Calculated properties

| compound | space group | method | remark | result |
|---|---|---|---|---|
| Zr4CO3 | Pm-3m, No. 221 | MS2 | - | cell volume V (Z = 1) 97.09 Å³ |
| rock-salt CrN | Fm-3m | GGA-PBE | not the ground state; doubtful | cell volume V 71.30 Å³; number of atoms in the cell 8; volume per atom 8.913 Å³ |
| Nb3Ta2N5 | P-6m2, No. 187 | PET-OMat-S (machine-learned potential) | - | cell volume V 110.4 Å³; number of formula units Z 1; volume per atom 11.04 Å³ |
| In4SbAs3 | P-43m, No. 215 | PBE+D3(BJ) | - | cell volume V (8 atoms) 242.6 Å³; volume per atom 30.32 Å³ |
| InPtMnTi | F-43m, No. 216 | PET-OMat-S (machine-learned potential) | - | cell volume V 248.8 Å³; number of formula units Z 4 |
| ZnAu2Pt | P4/mmm, No. 123 | r²SCAN | - | cell volume V 63.52 Å³; number of formula units Z 1 |
| Mg3GeTe4 | I-42m, No. 121 | TM | - | cell volume V 545.7 Å³; number of formula units Z 2 |
| SnAuCu4 | C2, No. 5 | HSE06 | - | cell volume V 175.1 Å³; number of atoms in the cell 12; volume per atom 14.59 Å³ |
| Fe7Ni5 | Pmm2 | GGA-PBEsol | - | cell volume V (Z = 1) 130.5 Å³ |
| Sc2SbS5 | C2, No. 5 | r2SCAN+rVV10 | - | cell volume V (160 atoms) 3693 Å³; volume per atom 23.08 Å³ |
| PdCu31LuSr15O32 | Pm, No. 6 | B3LYP | - | cell volume V (Z = 1) 1278 Å³ |
| La2OBr2 | P-3m1, No. 164 | r2SCAN+rVV10 | - | cell volume V 128.6 Å³; number of atoms in the cell 5 |
| C30H22Fe2N4O4 | P-1, No. 2 | r2SCAN+rVV10 | - | cell volume V 597.1 Å³; number of formula units Z 1 |
| ZrGeSi | Fdd2, No. 43 | GGA-PBE | - | cell volume V 418.1 Å³; number of formula units Z 8 |
| Ni2PdTi2 | P4/mbm, No. 127 | r²SCAN | - | cell volume V 135.3 Å³; number of atoms in the cell 10 |
| MnTiTe2 | P-3m1 | r2SCAN+rVV10 | - | cell volume V (Z = 1) 94.84 Å³ |